r2SCAN+rVV10 gives triclinic BiAgP$_{2}$S$_{6}$ (space group P$\bar{1}$, No. 2) a silver phonon band centre of 65 cm^-1, a bismuth phonon band centre of 66 cm^-1, a phosphorus phonon band centre of 404 cm^-1 and a sulfur phonon band centre of 241 cm^-1. Boltzmann equation in PET-MAD, on a structure that the potential relaxed and DFT didn't predicts that rhombohedral Mg$_{2}$Ca$_{3}$O$_{2}$N$_{2}$ (space group R$\bar{3}$m, No. 166) (temperature: 300, grain: 20) has a relative weight of the Wigner coherence term in κ$_{lat}$ at 300 K (BTE with an ML interatomic potential) of 6.48 %, a four-phonon scattering fraction for heat-carrying phonons at 300 K (BTE, MLIP) of 10.8 %, a MFP below which phonons contribute 50% of κ$_{lat}$ at 300 K (ML potential, BTE) of 13.9 nm, an a-axis lattice thermal conductivity at 300 K (BTE, machine-learned potential) of 10.77 W m-1 K-1, a BTE-calculated LTC along the b axis at 300 K using a machine-learning force field (MLFF) of 10.77 W m-1 K-1 and a lattice thermal conductivity along the c axis at 300 K (BTE, MLIP) of 7.21 W m-1 K-1.